{"formula": "oxide argyrodite Li6PO5Br", "xc": "HSE06", "mean atomic volume [A^3/atom]": 10.9}
{"formula": "Hf2N2S(01-11) on a TiO2(101) [P4_2/mnm] substrate, lattice match 2", "xc": "r²SCAN+rVV10", "work of separation per unit area [J m⁻²]": 1.88, "shortest interatomic distance across the interface [Å]": 1.92, "interface dipole (ID) [eV]": 0.172}
{"formula": "Ca3CoScO6", "sg": "#167", "case": "T = 300 K", "xc": "r²SCAN+U", "lattice thermal conductivity (k_L) [W/mK]": 9.0, "isotopically pure lattice thermal conductivity [W/mK]": 9.0, "lattice thermal conductivity at a crystallite size of 100 nm [W/mK]": 6.9, "phonon thermal diffusivity [mm²/s]": 3.2, "constant-volume volumetric heat capacity ρc_v [MJ/(m³ K)]": 2.80, "heat-capacity-weighted anharmonic linewidth (% of frequency)": 1.5}
{"formula": "FePt4Zn", "sg": "P4/mmm", "case": "-3% biaxial strain in the (001) plane", "xc": "SCAN+rVV10", "D(E) averaged from about 0.2 eV below to about 0.2 eV above E_F [states/eV per atom]": 0.472, "spin polarization near E_F [%]": -21.31, "max. atomic spin moment m_s [Bohr magnetons]": 3.217, "strain energy [meV atom⁻¹]": 30.33, "average in-plane normal stress (+ tensile, − compressive) [GPa]": -12.56}
{"formula": "VFe6Co", "sg": "#123", "xc": "r²SCAN", "V-3d N(E_F) per eV per V atom": 0.46, "Fe-3d N(E_F) per eV per Fe atom": 0.26, "Co-3d N(E_F) per eV per Co atom": 0.23}
{"formula": "MnTa4Se8", "sg": "F-43m", "xc": "r²SCAN+SOC", "magnetocrystalline anisotropy coefficient [MJ/m³]": -0.052, "MCA energy [meV per magnetic atom]": -0.094}
{"formula": "Sn2Si3C2Ge3", "sg": "#119", "case": "Pb(Si) (next to 4 C), 1 out of 15", "xc": "HSE06", "substitution energy [eV]": 0.63}
{"formula": "Si4SO7", "sg": "R3", "xc": "HSE06", "remark": "doubtful: it includes the strain energy of another functional's geometry", "ΔH_f [eV/atom]": -1.92}
{"formula": "zircon-type ZrSiO4", "case": "P(Si)–F(O)", "xc": "HSE06", "remark": "some electrons of F_O–P_Si(-4) may be the host's own; the host may rearrange around F_O(-1); some electrons of P_Si(-3) may be the host's own", "pair binding energy (> 0 is attractive) for F(O)′ + P(Si)′′′ -> (F(O)–P(Si))′′′′ [eV]": 1.66}
{"formula": "CaCoIrB2", "sg": "#119", "xc": "r²SCAN", "EFG V_zz (B) [×10²¹ V/m²]": 1.33, "asymmetry parameter of the electric field gradient at B": 0.41, "magnitude of the B quadrupole coupling constant [MHz]": 1.31, "highest pure quadrupole resonance frequency of boron [MHz]": 0.671}
{"formula": "LiFeSnPbO6", "sg": "#146", "xc": "LDA+U", "remark": "doubtful: it includes the strain energy of another functional's geometry", "mixing energy relative to LiFePb2O6 and LiFeSn2O6 in the R3 structure [meV atom⁻¹]": 56.95}
{"formula": "(010)-oriented KSb2(PO4)(SO4)2 surface", "sg": "#2", "case": "half a plane of O termination above half a plane of O and OS", "xc": "r²SCAN", "specific surface energy [J m⁻²]": 0.17}